First-principles data

PET-OMAD-S (machine-learned potential) gives Mg$_2$ZnSi$_3$N$_6$ (space group P31m, no. 157) a formation energy per atom of -0.9 eV/atom.